DFT results

We ran r²SCAN on Ba2CdH6 (space group Fm-3m) and found that its conventional cell volume is 545.8 Å³ and its number of atoms in the cell is 36. We ran PBE on In3AlP4 (space group Amm2) and found that its unit-cell volume is 398.6 Å³ and its number of formula units Z is 2. When Sr3N2 (space group C2/m) is calculated with r²SCAN, the cell volume V (30 atoms) is 638.2 Å³. When TmScTeS2 (space group Pmmn) is calculated with r²SCAN, the volume of the unit cell (Z = 2) is 270.0 Å³ and the volume per atom is 27.00 Å³. We ran r²SCAN on CdHg3Se2Te2 (space group Cmm2) and found that its volume of the conventional unit cell is 519.0 Å³, its number of formula units Z is 2 and its volume per atom is 32.44 Å³. When AuSbO2 (space group P63/mmc) is calculated with r²SCAN, the cell volume is 137.7 Å³ and the number of atoms in the cell is 8. We ran SevenNet-l3i5 (machine-learned potential) on Ta6AuCu (space group Pm-3) and found that its volume of the conventional unit cell (8 atoms) is 140.5 Å³. We ran r2SCAN+rVV10 on Sr2(O2)F2 (space group C2/m) and found that its unit cell volume is 183.5 Å³ and its number of atoms in the cell is 12. When SnSi5 (space group P-3m1) is calculated with GFN1-xTB (tight binding), the unit-cell volume is 280.0 Å³ and the number of atoms in the cell is 12. When BaMoN2 (space group P4/nmm) is calculated with MS-B86bl, the unit cell volume is 132.9 Å³ and the number of formula units Z is 2. We ran PBE on ordered Mg0.5Zn0.5O (space group R3m) and found that its unit cell volume (hexagonal axes, 24 atoms) is 295.1 Å³. We ran PBE on B3 MgO and found that its volume of the conventional unit cell is 99.59 Å³, its number of atoms in the cell is 8 and its volume per atom is 12.45 Å³. When Ca2Y4SO7 (space group R3m) is calculated with PBEsol, the conventional cell volume (hexagonal axes, Z = 3) is 688.7 Å³ and the volume per atom is 16.40 Å³. When AgIn2AsS2 (space group I-4m2) is calculated with LDA, the unit cell volume is 297.6 Å³, the number of atoms in the cell is 12 and the volume per atom is 24.80 Å³. We ran HSEsol on CaMg7Hg8Cd16Se32 (space group P-42m) and found that its volume of the unit cell (64 atoms) is 1783 Å³. We ran PBEsol on TaVS5 (space group I4mm) and found that its cell volume V (Z = 2) is 434.7 Å³.